First-principles data

Tl$_{2}$MnVCl$_{6}$ (#225) / r2SCAN+U+rVV10 / minimum energy spacing between the highest and second-highest valence bands near the band edge 0.00 eV / hole effective mass in the lightest direction 4.12 m_e / hole effective mass in the heaviest direction 4.12 m_e / vertical energy spacing from the valence band edge to the next band below 0.00 eV
Cu$_{3}$AuI$_{4}$ (#215) / r2SCAN+D4 / minimum energy spacing between the highest and second-highest valence bands near the band edge 0.00 eV / hole effective mass in the lightest direction 0.82 m_e / hole effective mass in the heaviest direction 0.82 m_e / vertical energy spacing from the valence band edge to the next band below 0.00 eV / max(m$_{e}$*, m$_{h}$*) over all directions 0.82 m_e / larger of the electron and hole density-of-states effective masses 2.25 m_e
BiSbI$_{4}$Cl$_{2}$ (#8) / r2SCAN+D4 / minimum energy spacing between the highest and second-highest valence bands near the band edge 0.29 eV / hole effective mass in the lightest direction 0.49 m_e / hole effective mass in the heaviest direction 10.77 m_e / vertical energy spacing from the valence band edge to the next band below 0.62 eV